r2SCAN+rVV10 gives cubic silver (100) on tetragonal zirconia (001) (remark: this method failed a lab check: work of separation) a work of separation of 0.641 J/m².
r2SCAN+rVV10 gives rhombohedral yttrium oxyfluoride (0001) on orthorhombic platinum dioxide (100) a work of separation of 1.14 J/m², a shortest distance across of 1.98 Å and an interface dipole of -1.66 eV.